Task: estimate the r2SCAN+rVV10 result for GeSbP in Pm, #6.
Answer: bulk over shear modulus 1.39, longitudinal sound speed 3.85 km/s, transverse sound speed 2.34 km/s, mean sound speed 2.58 km/s, Debye temperature 261 K and minimum lattice thermal conductivity 0.55 W/(m K)

Q: What does DFT-r2SCAN give for Hf₆Pd₇Al₁₆ in Fm3̄m, #225?
A: The shear modulus is 88.4 GPa, the Young's modulus is 220 GPa, the Poisson ratio is 0.24, the density is 8.00 g/cm³, the hydrostatic bulk modulus is 143 GPa and the universal anisotropy index is 0.11.

Q: What does r2SCAN+SOC give for p-type conduction in Pd₃Bi₂Se₂ in C2/m, #12 (remark: The undoped crystal's own electrons and holes change the coefficient by 10 μV/K or more up to 10²¹ per cm³ at 300 K, up to 10²¹ at 600 K and up to 10²¹ at 900 K, and the second set's often at heavier doping and lower temperature too. Those values, of which some even have their sign reversed, hang on the overlap, and on giving electrons and holes the same relaxation time. r2SCAN can close a real gap. HSE06 gives these bands no gap)?
A: The Seebeck coefficient at 900 K (doping 1e+18 per cm³) is -13 μV/K, the Seebeck coefficient at 900 K (doping 1e+19 per cm³) is -13 μV/K, the Seebeck coefficient at 900 K (doping 1e+20 per cm³) is -14 μV/K and the Seebeck coefficient at 900 K (doping 1e+21 per cm³) is -19 μV/K.

Task: estimate the DFT-PBEsol result for the neutral point defect Crᵢ in La₂CrGa₆ in Fm3̄m, #225 (36-atom supercell) (remark: not the ground state; doubtful).
Answer: largest shift of a host atom 0.522 Å

Task: estimate the r2SCAN+rVV10 result for Ba₃CaP₂Cl₂ in Cm, #8.
Answer: electron mass (at 20° from the normal to the ab plane) 0.57 m_e and electron mass (across that direction) 0.47 m_e

Q: What does r2SCAN+rVV10 give for Si₂₂.₇Ca₈.₇Al₈.₃O₄₇.₆N₁₂.₇ glass (remark: a learned potential made the glass)?
A: The mean Born charge (Al) is 2.69 e, the mean Born charge (Ca) is 2.38 e, the mean Born charge (N) is -2.11 e, the mean Born charge (O) is -1.81 e and the mean Born charge (Si) is 3.09 e.

Q: What does r2SCAN+rVV10 give for GdScH2Cl4 in P-6m2?
A: The mean Bader charge (Gd) is 1.93 e, the mean Bader charge (Sc) is 1.94 e, the mean Bader charge (H) is -0.57 e and the mean Bader charge (Cl) is -0.68 e.

Q: What does r2SCAN+rVV10 with HSE06 band edges give for the point defect S(Cl) in C₁₃H₁₁ClCuN₃ in Cmc2₁, #36 (host decomposition products as atomic reservoirs) (remark: further charges may be stable)?
A: The formation energy with Fermi level in mid gap is -0.02 eV.

Q: What does DFT-r2SCAN give for BaCu₂O₂ in I4₁/amd, #141 (at T = 300 K)?
A: The median free path (heat carriers) is 11 nm, the median speed (heat carriers) is 1.7 km/s and the median lifetime (heat carriers) is 6.0 ps.

Task: estimate the DFT-r2SCAN result for Cu₆GaAl in Pmm2, #25.
Answer: bulk modulus 151 GPa

Task: estimate the DFT-r2SCAN result for Y₅AgSi₂ in I4/mcm, #140.
Answer: mean Bader charge (Y) 1.38 e, mean Bader charge (Ag) -2.64 e and mean Bader charge (Si) -2.12 e

Q: What does DFT-r2SCAN give for the (001) surface plane of SrRu₂P₂ in I4/mmm, #139 (terminated by a half-occupied layer of Sr over P)?
A: The surface energy is 0.86 J/m².

Task: estimate the DFT-r2SCAN result for Mn3Sb in Cmcm.
Answer: magnetic moment 2.94 μB per atom

Q: What does DFT-r2SCAN give for ScNi2Sb in P63/mmc?
A: The states at the Fermi level is 0.74 per eV per atom.

Q: What does r2SCAN+rVV10 give for W(110) bonded to rock salt-structured VC(001)?
A: The work of separation is 4.37 J/m², the work of adhesion (at most twice the metal's surface energy) is 4.37 J/m², the contact angle is 83.2 degrees and the spacing is 1.47 Å.

Q: What does r2SCAN+rVV10 give for NiZr₂Se₆ in C2/m, #12?
A: The absorption of a small sphere in water (400 to 700 nm) is 11 μm²/μm³ and the absorption of a small sphere in water (700 to 1350 nm) is 6.6 μm²/μm³.

Task: estimate the r2SCAN+SOC result for negative charge carriers (e⁻) in Cu₂CdSiTeSe₃ in Cm, #8 (remark: The undoped crystal's own electrons and holes change the coefficient by 10 μV/K or more up to 10¹⁸ per cm³ at 900 K, and the second set's often at heavier doping and lower temperature too. Those values hang on the gap, and on giving electrons and holes the same relaxation time. r2SCAN usually makes a gap too narrow. HSE06 gives these bands a gap of 1.28 eV).
Answer: Seebeck coefficient at 900 K (doping 1e+18 per cm³) -325 μV/K, Seebeck coefficient at 900 K (doping 1e+19 per cm³) -218 μV/K and Seebeck coefficient at 900 K (doping 1e+20 per cm³) -119 μV/K

Q: What does r2SCAN+rVV10 give for BiMnSe₂ in R3̄m, #166?
A: The unscreened plasma energy of free electrons is 4.94 eV, the least unscreened plasma energy over polarisations is 3.53 eV, the lowest plasmon is 17.88 eV, the sunlight absorbed by an opaque piece is 42 %, the daylight through a 10 nm film is 35 % and the width of hyperbolic range is 0.00 eV.

Task: estimate the r2SCAN+U result for the (111̄) surface plane of ZnNiP₄O₁₂ in C2/c, #15 (terminated by O (out of PO) over P, O, O (out of ZnO), a half-occupied layer of O and 2 O, from the bulk band edges).
Answer: surface ionization energy 9.66 eV

Task: estimate the DFT-r2SCAN result for Pd₈Au₂Sn in C2/m, #12.
Answer: elastic constant (C44) 67.5 GPa, elastic constant (C55) 29.2 GPa, elastic constant (C66) 65.4 GPa, elastic constant (C15) -18.2 GPa, elastic constant (C25) -4.7 GPa and elastic constant (C35) 21.4 GPa

Q: What does DFT (LDA) give for the (11-20) surface of Ir2CoAl in P3m1 (6.8 Å film) (remark: doubtful: it includes the strain energy of another functional's geometry)?
A: The surface energy is 3.07 J/m².

Q: What does r2SCAN+rVV10 give for Nb(110) bonded to scheelite-structured LiYF₄(101) (remark: this method failed a lab check: a work of adhesion's change between two substrates)?
A: The work of separation is 0.710 J/m², the work of adhesion (at most twice the metal's surface energy) is 0.714 J/m² and the contact angle is 135 degrees.

Q: What does DFT-r2SCAN give for BaMg11Pd in C2/m?
A: The absorption of a small sphere in water (400 to 700 nm) is 15 μm²/μm³ and the absorption of a small sphere in water (700 to 1350 nm) is 3.0 μm²/μm³.

Q: What does DFT-r2SCAN give for Pt₄Zn in I4/m, #87?
A: The density is 18.77 g/cm³, the mean distance to the nearest neighbour is 2.716 Å, the lattice constant a is 6.162 Å, the lattice constant c is 3.940 Å and the mean distance from the Zn site to its 12 nearest neighbours is 2.761 Å.